| crystal | space group | theory | result |
|---|---|---|---|
| CaLaMgNbO₆ | Cm | r2SCAN | powder SHG coefficient 2.37 pm/V; largest nonlinear optical coefficient d with fundamental and second harmonic polarised in the same direction 3.80 pm/V; Miller's delta 0.062 pm/V |
| LiZn(CO₃)(OH) | Pmn2₁ | r2SCAN | powder SHG coefficient 1.03 pm/V; largest nonlinear optical coefficient d with fundamental and second harmonic polarised in the same direction 2.13 pm/V; Miller's delta 0.305 pm/V |
| 4H-ZnS | P63mc | r2SCAN | powder SHG coefficient 5.77 pm/V; largest nonlinear optical coefficient d with fundamental and second harmonic polarised in the same direction 11.4 pm/V; Miller's delta 0.067 pm/V |
| Sc₂TiO₅ | Cmc2₁ | r2SCAN | powder SHG coefficient 1.45 pm/V; largest nonlinear optical coefficient d with fundamental and second harmonic polarised in the same direction 2.43 pm/V; Miller's delta 0.037 pm/V |
| NbO₂F | Ima2 | r2SCAN | powder SHG coefficient 17.5 pm/V; largest nonlinear optical coefficient d with fundamental and second harmonic polarised in the same direction 35.3 pm/V; Miller's delta 0.518 pm/V |
| AgGaTeS | I2₁2₁2₁ | r2SCAN | powder SHG coefficient 32.8 pm/V; largest nonlinear optical coefficient d with fundamental and second harmonic polarised in the same direction 44.8 pm/V; Miller's delta 0.097 pm/V |
| Al₅P₃S₃ | Pmm2 | r2SCAN | powder SHG coefficient 8.75 pm/V; largest nonlinear optical coefficient d with fundamental and second harmonic polarised in the same direction 12.0 pm/V; Miller's delta 0.081 pm/V |
| berlinite (AlPO4) | P3121 | r2SCAN | powder SHG coefficient 0.23 pm/V; largest nonlinear optical coefficient d with fundamental and second harmonic polarised in the same direction 0.34 pm/V; Miller's delta 0.102 pm/V |
| tetragonal Na₃PS₄ | - | r2SCAN | powder SHG coefficient 7.74 pm/V; largest nonlinear optical coefficient d with fundamental and second harmonic polarised in the same direction 10.6 pm/V; Miller's delta 0.331 pm/V |
| Bi₄O₄Se₃ | Amm2 | r2SCAN | powder SHG coefficient 19.2 pm/V; largest nonlinear optical coefficient d with fundamental and second harmonic polarised in the same direction 34.5 pm/V; Miller's delta 0.019 pm/V |
| CsErSiS4 | P212121 | r2SCAN | powder SHG coefficient 0.59 pm/V; largest nonlinear optical coefficient d with fundamental and second harmonic polarised in the same direction 0.81 pm/V; Miller's delta 0.016 pm/V |
| YAgTeSe | P2₁ | r2SCAN | powder SHG coefficient 26.1 pm/V; largest nonlinear optical coefficient d with fundamental and second harmonic polarised in the same direction 51.5 pm/V; Miller's delta 0.052 pm/V |
| KF·2H₂O | Pmc2₁ | r2SCAN | powder SHG coefficient 0.14 pm/V; largest nonlinear optical coefficient d with fundamental and second harmonic polarised in the same direction 0.23 pm/V; Miller's delta 0.186 pm/V |
| Ba₃ZnTiWO₉ | P6₃mc | r2SCAN | powder SHG coefficient 1.10 pm/V; largest nonlinear optical coefficient d with fundamental and second harmonic polarised in the same direction 1.94 pm/V; Miller's delta 0.029 pm/V |
| Ba₅Nb₂O₁₀ | Cmc2₁ | r2SCAN | powder SHG coefficient 1.37 pm/V; largest nonlinear optical coefficient d with fundamental and second harmonic polarised in the same direction 1.94 pm/V; Miller's delta 0.048 pm/V |
| BaNdZn₃GaO₇ | P6₃mc | r2SCAN | powder SHG coefficient 0.94 pm/V; largest nonlinear optical coefficient d with fundamental and second harmonic polarised in the same direction 2.24 pm/V; Miller's delta 0.042 pm/V |
| La₃YSc₄O₁₂ | Pm | r2SCAN | powder SHG coefficient 0.43 pm/V; largest nonlinear optical coefficient d with fundamental and second harmonic polarised in the same direction 0.86 pm/V; Miller's delta 0.010 pm/V |
| NO₃Br | P2₁2₁2₁ | r2SCAN | powder SHG coefficient 0.84 pm/V; largest nonlinear optical coefficient d with fundamental and second harmonic polarised in the same direction 1.15 pm/V; Miller's delta 0.052 pm/V |
| half-Heusler HfRhSb | F-43m | r2SCAN | powder SHG coefficient 69.6 pm/V; largest nonlinear optical coefficient d with fundamental and second harmonic polarised in the same direction 95.1 pm/V; optical index n 3.817; Miller's delta 0.028 pm/V |